monoclinic Au2BaGeTe2Se2 [C2]; r2SCAN+rVV10; convex hull distance ΔE_hull 83 meV/atom; cohesive energy per atom 3.70 eV/atom; crystal density 6.99 g cm⁻³; formation energy with SOC -0.645 eV/atom
monoclinic zirconium dioxide, aluminum-nitrogen pair (Al_Zr–N_O); PBE0; binding energy (energy released on pairing) for Al_Zr⁻ + N_O⁴⁺ ⇌ (Al_Zr-N_O)³⁺ 2.92 eV; binding energy (energy released on pairing) for Al_Zr⁻ + N_O⁻ ⇌ (Al_Zr-N_O)²⁻ -0.31 eV
orthorhombic Al7Pd [Cmcm]; DFT (r2SCAN); V_zz(Pd) 1.35 ×10²¹ V/m²; Pd-site field-gradient asymmetry parameter 0.82; Pd quadrupolar coupling constant C_Q (absolute value) 21.6 MHz; highest Pd NQR frequency 5.88 MHz
hexagonal ZnAgZr [P-6m2]; DFT (r2SCAN); per-atom electron population of the occupied Zr(4d) states 3.4; DOS-weighted average of E − E_F over occupied Zr 4d states -1.90 eV; per-atom electron population of the occupied Ag(4d) states 9.7; DOS-weighted average of E − E_F over occupied Ag 4d states -5.42 eV; per-atom electron population of the occupied Zn(3d) states 9.9; DOS-weighted average of E − E_F over occupied Zn 3d states -7.47 eV
rhombohedral Ta16Cr15TeO88 [R3m]; r2SCAN+rVV10; formation energy -2.34 eV/atom
monoclinic Pd2Mg2Si3 [C2/m]; DFT (r2SCAN); width of the hyperbolic frequency range 0.00 eV; mean imaginary dielectric constant ε₂ due to interband transitions at wavelengths of 800 to 2500 nm 28
tetragonal Bi4AlBa4 [P42/nmc]; r2SCAN+rVV10; N_5d(E_F) of Ba in states/(eV·Ba atom) 0.23; N_3p(E_F) of Al in states/(eV·Al atom) 0.011; N_6s(E_F) of Bi in states/(eV·Bi atom) 0.005; N_6p(E_F) of Bi in states/(eV·Bi atom) 1.06
In4Se3(010)/Mg2NF(001) heterostructure; r2SCAN+rVV10 with HSE06 band edges; barrier height for holes going from the film to the substrate 1.60 eV; barrier height for electrons going from the substrate to the film -1.45 eV
triclinic Bi2Ca2O5 [P-1], (100) facet, top layer Bi, then O, from the bulk band edges; hybrid DFT (HSE06); surface IP 5.00 eV
KAuSe [Cmcm], electrons; HSE06 + SOC; peak relaxation-time-normalized power factor at 600 K with S at least 100 μV K⁻¹ in absolute value 13 ×10¹⁰ W/(m K² s)
TiAl7 [Fm-3m], +2% biaxial strain in the (001) plane; hybrid DFT (HSE06); theoretical VBM–CBM gap 0.00 eV
CsKSnO3 [C2/c]; DFT (r2SCAN); E(VB) − E(VB−1) 0.00 eV
La2MgO4 [I4/mmm]; DFT (r2SCAN); K/μ 1.72; longitudinal sound velocity 6.42 km s⁻¹; shear wave velocity 3.68 km s⁻¹; average sound velocity 4.09 km s⁻¹; Debye temperature T_D 510 K; minimum lattice thermal conductivity 1.3 W/mK
monoclinic InN2H6F3 [C2/m]; DFT (r2SCAN); r²SCAN bandgap excluding SOC 5.04 eV
tetragonal Pt3CaAs [I4mm]; DFT (r2SCAN); ⟨q_Bader⟩(Ca) 1.46 e; ⟨q_Bader⟩(Pt) -0.55 e; ⟨q_Bader⟩(As) 0.20 e
Ag2ZnBr4 [I-42m]; r2SCAN+rVV10; dE_g/dP -120 meV/GPa; theoretical ∂E_g/∂(ln V) 1.77 eV; theoretical rate of change of the minimum vertical gap with the natural logarithm of volume 1.77 eV; bulk modulus (K) 14.8 GPa
KBr(100)/LiH(100) heterostructure; r2SCAN+rVV10 with HSE06 band edges; barrier height for holes going from the film to the substrate -1.29 eV; barrier height for electrons going from the substrate to the film 0.263 eV
monoclinic SrTeO3·H2O [P21/c]; r2SCAN+rVV10; m_e* 2.10 mₑ
Sc2C(0001)/RuGa2(111); r2SCAN+rVV10 (remark: this method failed a lab check: work of separation); work of interfacial separation 2.88 J/m2
cubic PtIrBa2S6 [Fm-3m]; MACE-MPA-0 (machine-learned potential); wavenumber of the lowest-lying optical phonon at the Brillouin zone centre (negative if imaginary) -172.7 1/cm
triclinic CrMgLa2O6 [P-1]; r2SCAN+U; largest on-site spin moment (sphere-integrated) 1.65 μB
RbNa2BO3 [Pmmn]; r2SCAN shifted to the HSE06 gap; refractive index along the a axis at 589 nm 1.59; n_b(589 nm) 1.57; refractive index for 589 nm light polarised parallel to the c-axis 1.61
SnCd5S2Se4 [C2/m]; DFT (r2SCAN); volume 22.9 Å³/atom
tetragonal Ba4H4ICl3 [P4mm]; r2SCAN+rVV10; conduction-band effective mass parallel to the ab plane 0.45 mₑ; m_e*[001] 3.7 mₑ
orthorhombic Ga2NiEr [Cmcm]; DFT (r2SCAN); ⟨q_Bader⟩(Er) 1.54 e; ⟨q_Bader⟩(Ni) -0.85 e; ⟨q_Bader⟩(Ga) -0.34 e
monoclinic Li2Sn(OH)6·2H2O [P21/c]; r2SCAN+rVV10; dE_g/dP 79.3 meV/GPa; theoretical ∂E_g/∂(ln V) -3.85 eV; theoretical rate of change of the minimum vertical gap with the natural logarithm of volume -4.00 eV; bulk modulus (K) 48.5 GPa
triclinic Sn2CaO5 [P-1], p-type carriers; HSE06 + SOC; Seebeck coefficient at 900 K and a carrier concentration of 1e+18 cm⁻³ 845 μV/K; Seebeck coefficient at 900 K and a carrier concentration of 1e+19 cm⁻³ 647 μV/K; Seebeck coefficient at 900 K and a carrier concentration of 1e+20 cm⁻³ 449 μV/K; Seebeck coefficient at 900 K and a carrier concentration of 1e+21 cm⁻³ 250 μV/K
tetragonal Nb3Ta2Zr [P4/mmm]; DFT (r2SCAN); density of states at the Fermi level with spin-orbit coupling 1.55 per eV per atom; atomisation energy per atom including spin-orbit effects 6.56 eV/atom
monoclinic vanadium(III) oxyfluoride [P21]; r2SCAN+U; m_e* 5.10 mₑ
rhombohedral Ag3NSeO3 [R3c], neutral silver monovacancy, silver chemical potential at its upper limit; DFT (r2SCAN) (remark: ends as O on Ag's site beside a vacancy of O); formation energy without structural relaxation 1.20 eV; net magnetic moment change Δμ 1 μB
Rb2WClI5 [I4mm]; mBEEF; formation energy -0.93 eV/atom
trigonal Sn2Ti2K2O7 [P-3m1]; DFT (r2SCAN); r²SCAN bandgap excluding SOC 2.75 eV